Simulation summary

* SnMgSb2Br4 in P3m1, No. 156: DD-r²SCANH with spin-orbit coupling energy by which the lowest direct gap exceeds the band gap with the DD-r2SCANH functional 0.00 eV
* SnSrSe2 in P21/m, No. 11: DD-r²SCANH with spin-orbit coupling energy by which the lowest direct gap exceeds the band gap with the DD-r2SCANH functional 0.03 eV
* SnCaTe2 in P4/nmm, No. 129: DD-r²SCANH with spin-orbit coupling energy by which the lowest direct gap exceeds the band gap with the DD-r2SCANH functional 0.02 eV
* AgNaCl4 in P21/c, No. 14: DD-r²SCANH with spin-orbit coupling energy by which the lowest direct gap exceeds the band gap with the DD-r2SCANH functional 0.00 eV
* TaO2Cl in Cmcm, No. 63: DD-r²SCANH with spin-orbit coupling energy by which the lowest direct gap exceeds the band gap with the DD-r2SCANH functional 0.00 eV
* K2NiH6 in Fm-3m: DD-r²SCANH energy by which the lowest direct gap exceeds the band gap with the DD-r2SCANH functional 0.08 eV
* K2O in P-62m: DD-r²SCANH energy by which the lowest direct gap exceeds the band gap with the DD-r2SCANH functional 0.00 eV
* Ca3La2YO12B3 in P1, No. 1: DD-r²SCANH with spin-orbit coupling energy by which the lowest direct gap exceeds the band gap with the DD-r2SCANH functional 0.00 eV
* LiSiBO4 in I-4, No. 82: DD-r²SCANH energy by which the lowest direct gap exceeds the band gap with the DD-r2SCANH functional 0.51 eV
* Sr2AgO2Cl in R-3m: DD-r²SCANH with spin-orbit coupling energy by which the lowest direct gap exceeds the band gap with the DD-r2SCANH functional 0.12 eV
* Ti2K2O5 in C2/m, No. 12: DD-r²SCANH energy by which the lowest direct gap exceeds the band gap with the DD-r2SCANH functional 0.01 eV
* SrLiBr2Cl in Pnma, No. 62: DD-r²SCANH with spin-orbit coupling energy by which the lowest direct gap exceeds the band gap with the DD-r2SCANH functional 0.00 eV